Calculations on Cs₂VMnF₆ [Fm-3m] (in the unit cell of Rb₂VMnF₆) with GGA-PBEsol yield a net spin moment of 0.20 μ_B/atom.
With r²SCAN, we obtain for Ti₄ZnC₂S [P-6m2] a C11 of 326 GPa, a C12 of 80.1 GPa, a C13 of 69.2 GPa and a C33 of 269 GPa.
With r2SCAN+U, we obtain for Li3Ni2TiO6 [C2/m] a calculated bandgap energy of 0.00 eV.
With r2SCAN+SOC, we obtain for Pb₂MnAlO₂(BO₃)₂ [P2₁/c] a magnetization due to electron spin of 0.27 T.
With r2SCAN+SOC, we obtain for YScCo₂Ge₂ [P-3m1] a μ_orb of Co (spins ∥ a) of 0.062 μ_B.
Calculations on Ba₂RhAuGe [P4/nmm] with r²SCAN yield a mean Ba Bader volume of 31.7 Å³, a mean Rh Bader volume of 20.7 Å³, a mean Au Bader volume of 44.5 Å³ and a mean Ge Bader volume of 27.4 Å³.
With r2SCAN with HSE06 band edges, we obtain for a substitutional N impurity at the S site in Sr₂Bi₂O₂S₃ [C2/m] (Wyckoff 4i, x = 0.37, y = 0, z = 0.29, growth conditions giving the defect its lowest formation energy) a formation energy at the VBM for charge state +1 of 4.72 eV, a formation energy at the VBM for charge state 0 of 3.94 eV and a formation energy at the VBM for charge state -1 of 4.26 eV.
With r²SCAN, we obtain for Sr₃PdGa₃ [C2/m] an electron occupation of the 4d subshell per palladium atom of 9.4, an occupied Pd 4d band center relative to the Fermi level of -3.16 eV, an electron occupation of the 4s subshell per gallium atom of 1.5, an occupied Ga 4s band center relative to the Fermi level of -5.93 eV, an electron occupation of the 4p subshell per gallium atom of 2.7 and an occupied Ga 4p band center relative to the Fermi level of -1.58 eV.
Calculations on Ba₂HgO₃ [R-3m] with HSE yield a calculated lowest direct band-gap energy E_dir of 3.542 eV.
Calculations on K2U3O8(TeO3)2 [P-1] with r²SCAN yield a wavenumber of the most intense infrared band of 827 cm-1, a maximum IR mode intensity of 1888 km/mol, a sum of IR intensities of 17178 km/mol and a highest infrared-active longitudinal optical mode frequency of 907 cm-1.
Calculations on Ti6CBr12 [P-1] with r2SCAN+U+rVV10 yield a net spin moment of 0.00 μ_B/atom.
With r²SCAN, we obtain for PtAg₂Zn₃ [Cmmm] a formation energy of -0.23 eV per atom.
Calculations on La₄GeP₂S [P2/m] with r2SCAN+rVV10 yield a real part of the dielectric constant at a wavelength of 633 nm of 5.3 and an imaginary part of the dielectric function at 633 nm of 7.8.
With GGA-PBEsol, we obtain for AlBN₂ [R3m] (uniaxial strain ε = +1.5% along [0001]) an energy difference ΔE with respect to the unstrained lattice of 3.642 meV per atom and a uniaxial stress (tension positive) of 9.596 GPa.
Calculations on Tl₃CoCl₅ [I4/mcm] with r2SCAN+U+rVV10 yield a first-neighbor distance r(Co–Cl) of 2.27 angstrom and a first-neighbor distance r(Tl–Cl) of 3.11 angstrom.
Calculations on Sn2TeO5 [P-421c] with GGA-PBEsol yield a V/N of 16.9 Å^3/atom.